First-principles data

r2SCAN predicts that Ga2Al2As2O9 (Pbam) has a formation energy relative to the convex hull of 0.0 meV atom⁻¹, an atomisation energy per atom of 5.17 eV per atom and a ρ_calc of 4.64 g/cm³.
r²SCAN+U predicts that the lithium manganese fluoride Li2MnF5 (C2/c) has a formation energy relative to the convex hull of 0.0 meV atom⁻¹ and a ρ_calc of 3.24 g/cm³.
r2SCAN gives the potassium lithium protactinium sulfide K2Li2PaS4 (C2/m) a formation energy relative to the convex hull of 9 meV atom⁻¹, an atomisation energy per atom of 4.27 eV per atom, a ρ_calc of 3.50 g/cm³ and a formation energy per atom including spin-orbit coupling of -1.704 eV per atom.
r²SCAN+rVV10 predicts that GeAsTe (Pnna) has a formation energy relative to the convex hull of 13 meV atom⁻¹, an atomisation energy per atom of 3.25 eV per atom, a ρ_calc of 5.17 g/cm³ and a formation energy per atom including spin-orbit coupling of -0.037 eV per atom.
r2SCAN predicts that the sodium lithium thorium fluoride NaLiThF6 (P42nm) has a formation energy relative to the convex hull of 109 meV atom⁻¹, an atomisation energy per atom of 5.30 eV per atom, a ρ_calc of 4.76 g/cm³ and a formation energy per atom including spin-orbit coupling of -3.756 eV per atom.
r²SCAN+rVV10 predicts that Sn4TeSe3 (Pm) has a formation energy relative to the convex hull of 14 meV atom⁻¹, an atomisation energy per atom of 3.47 eV per atom, a ρ_calc of 6.10 g/cm³ and a formation energy per atom including spin-orbit coupling of -0.405 eV per atom.
r²SCAN+U gives Ca2FeAl2Si3O12(OH) (P21/m) a formation energy relative to the convex hull of 0.0 meV atom⁻¹ and a ρ_calc of 3.48 g/cm³. In experiments on it, the density is 3.4 g/cm³ (epidote).
r2SCAN predicts that FrPH4 (Cmcm) has a formation energy relative to the convex hull of 14 meV atom⁻¹, a ρ_calc of 3.12 g/cm³ and a formation energy per atom including spin-orbit coupling of -0.210 eV per atom.
r2SCAN predicts that AgMnIO6 (P312) has a formation energy relative to the convex hull of 8 meV atom⁻¹, an atomisation energy per atom of 3.55 eV per atom, a ρ_calc of 5.64 g/cm³ and a formation energy per atom including spin-orbit coupling of -0.831 eV per atom.
r²SCAN+rVV10 gives Cs3K(TeO3)2 (P-3m1) a formation energy relative to the convex hull of 0.0 meV atom⁻¹, an atomisation energy per atom of 3.79 eV per atom, a ρ_calc of 4.55 g/cm³ and a formation energy per atom including spin-orbit coupling of -1.671 eV per atom.
r²SCAN+rVV10 gives NbIBr3 (Immm) a formation energy relative to the convex hull of 4 meV atom⁻¹, an atomisation energy per atom of 3.48 eV per atom, a ρ_calc of 4.93 g/cm³ and a formation energy per atom including spin-orbit coupling of -0.936 eV per atom.
r²SCAN+U+rVV10 predicts that the rubidium lithium vanadium chloride RbLiVCl6 (P312) has a formation energy relative to the convex hull of 54 meV atom⁻¹ and a ρ_calc of 2.40 g/cm³.
r2SCAN gives the rubidium copper palladium fluoride Rb2Cu3PdF12 (R-3m) a formation energy relative to the convex hull of 9 meV atom⁻¹, an atomisation energy per atom of 3.62 eV per atom and a ρ_calc of 4.17 g/cm³.
r²SCAN+rVV10 predicts that the mercury cadmium bromide Hg2CdBr6 (C2/m) has a formation energy relative to the convex hull of 32 meV atom⁻¹, an atomisation energy per atom of 1.98 eV per atom, a ρ_calc of 5.90 g/cm³ and a formation energy per atom including spin-orbit coupling of -0.674 eV per atom.
r²SCAN+rVV10 gives CdI2-type MgI2 (P-3m1) a formation energy relative to the convex hull of 0.0 meV atom⁻¹, an atomisation energy per atom of 2.80 eV per atom, a ρ_calc of 4.49 g/cm³ and a formation energy per atom including spin-orbit coupling of -1.204 eV per atom. When it is measured, the cohesive energy is 174.3 kcal/mol, or 2.519 eV per atom (298 K), the density is 4.43 g/cm³ (hexagonal) and the formation enthalpy is -364 kJ/mol (trigonal).
r²SCAN+U gives the potassium calcium neptunium oxide K3Ca2NpO6 (C2/m) a formation energy relative to the convex hull of 0.0 meV atom⁻¹ and a ρ_calc of 4.58 g/cm³.
r2SCAN predicts that BiTa7O19 (P-6c2) has a formation energy relative to the convex hull of 0.0 meV atom⁻¹, an atomisation energy per atom of 7.10 eV per atom, a ρ_calc of 8.78 g/cm³ and a formation energy per atom including spin-orbit coupling of -2.928 eV per atom.
r²SCAN+U gives the barium copper iron fluoride Ba2CuFe2F14 (C2/c) a formation energy relative to the convex hull of 45 meV atom⁻¹ and a ρ_calc of 4.38 g/cm³.
r²SCAN+rVV10 gives C20H36NiS8 (P-1) a formation energy relative to the convex hull of 78 meV atom⁻¹, an atomisation energy per atom of 4.24 eV per atom and a ρ_calc of 1.48 g/cm³.
r²SCAN+rVV10 gives Cs2CdBr3Cl (Immm) a formation energy relative to the convex hull of 6 meV atom⁻¹, an atomisation energy per atom of 2.98 eV per atom and a ρ_calc of 4.26 g/cm³.
r²SCAN+rVV10 predicts that C8H20Br2CoO6 (P-1) has a formation energy relative to the convex hull of 161 meV atom⁻¹, an atomisation energy per atom of 4.10 eV per atom and a ρ_calc of 2.08 g/cm³.
r2SCAN predicts that the silver platinum fluoride Ag2PtF8 (C2/m) has a formation energy relative to the convex hull of 42 meV atom⁻¹, an atomisation energy per atom of 3.07 eV per atom, a ρ_calc of 6.19 g/cm³ and a formation energy per atom including spin-orbit coupling of -1.411 eV per atom.
r2SCAN gives the cesium sodium calcium fluoride CsNa2Ca2F7 (I4/mmm) a formation energy relative to the convex hull of 42 meV atom⁻¹, an atomisation energy per atom of 4.66 eV per atom and a ρ_calc of 3.36 g/cm³.
r2SCAN predicts that CaYIO6 (P-31c) has a formation energy relative to the convex hull of 41 meV atom⁻¹, an atomisation energy per atom of 4.79 eV per atom, a ρ_calc of 4.63 g/cm³ and a formation energy per atom including spin-orbit coupling of -2.054 eV per atom.
r2SCAN gives the rubidium rhodium fluoride RbRhF5 (Imma) a formation energy relative to the convex hull of 22 meV atom⁻¹, an atomisation energy per atom of 3.69 eV per atom and a ρ_calc of 3.90 g/cm³.
r2SCAN predicts that the potassium thorium fluoride KThF5 (C2/c) has a formation energy relative to the convex hull of 34 meV atom⁻¹, an atomisation energy per atom of 5.68 eV per atom, a ρ_calc of 5.26 g/cm³ and a formation energy per atom including spin-orbit coupling of -4.081 eV per atom.
r2SCAN gives the barium silver oxide Ba2AgO3 (Immm) a formation energy relative to the convex hull of 0.0 meV atom⁻¹, an atomisation energy per atom of 4.62 eV per atom and a ρ_calc of 6.55 g/cm³.
r²SCAN+U gives Rb7SmFe6O2(PO4)8 (P-1) (remark: 4f levels left out) a formation energy relative to the convex hull of 0.0 meV atom⁻¹, a ρ_calc of 3.75 g/cm³ and a μ_net without 4f moments of 0.00 μB per formula unit.
r2SCAN gives MgZn7Se8 (F-43m) a formation energy relative to the convex hull of 9 meV atom⁻¹, an atomisation energy per atom of 2.93 eV per atom and a ρ_calc of 4.99 g/cm³.
r²SCAN+rVV10 predicts that the cesium lanthanum dysprosium selenide Cs3La2DySe6 (C2/m) (remark: 4f levels left out) has a formation energy relative to the convex hull of 7 meV atom⁻¹ and a ρ_calc of 5.28 g/cm³.
r2SCAN gives Nb2CoIrGe2 (Pm) a formation energy relative to the convex hull of 28 meV atom⁻¹, an atomisation energy per atom of 6.00 eV per atom, a ρ_calc of 9.72 g/cm³ and a formation energy per atom including spin-orbit coupling of -0.591 eV per atom.
r²SCAN+rVV10 gives C9H14BrNO (Cc) a formation energy relative to the convex hull of 224 meV atom⁻¹, an atomisation energy per atom of 4.41 eV per atom and a ρ_calc of 1.76 g/cm³.